PBEsol gives Mg₆Pd₂Cu (P3̄m1, #164) a unit cell volume of 155.1 Å³ and a number of formula units Z of 1.
HSE06 predicts that Cr₅MoSi₂ (P4̄m2, #115) has a cell volume V of 93.02 Å³, a number of formula units Z of 1 and a volume per atom of 11.63 Å³.
HSE06+D3 predicts that ordered Sn₀.₇₅Ge₀.₂₅SSe (Pm, #6) has a conventional cell volume of 290.6 Å³, a number of atoms in the cell of 12 and a volume per atom of 24.22 Å³.
r²SCAN+D4 gives CaHgAsCl (R-3m) a cell volume V (hexagonal axes) of 598.3 Å³ and a number of formula units Z of 6.
r2SCAN predicts that Rb₃AsS₄ (I4̄3m, #217) has a unit cell volume of 510.4 Å³ and a number of formula units Z of 2.
PET-OMat-S (machine-learned potential) predicts that CsAu₂Cl₃ (Cmcm, #63) has a cell volume (24 atoms) of 808.4 Å³.
B3LYP predicts that Ba2TiO4 (P21/c) has a unit-cell volume of 516.6 Å³ and a number of atoms in the cell of 28.
SevenNet-0 (machine-learned potential) gives MgGa₂Se₄ (R3m, #160) a unit cell volume (hexagonal axes) of 987.8 Å³ and a number of formula units Z of 6.
GFN1-xTB (tight binding) gives ordered Hf₀.₂₅Ti₀.₇₅N (P4/mmm, #123) a volume of the unit cell of 75.60 Å³, a number of atoms in the cell of 8 and a volume per atom of 9.450 Å³.
PET-OMat-S (machine-learned potential) predicts that In₅P₄Sb (R3m, #160) has a volume of the unit cell (hexagonal axes) of 848.4 Å³ and a number of formula units Z of 3.
MACE-MPA-0 (machine-learned potential) predicts that Zr₂Cd (P6₃/mmc, #194) has a unit cell volume (Z = 2) of 133.3 Å³.
HSE06 gives KNaMg₂Ge₄O₁₀F₂ (C2/m, #12) a unit-cell volume of 547.7 Å³, a number of formula units Z of 2 and a volume per atom of 13.69 Å³.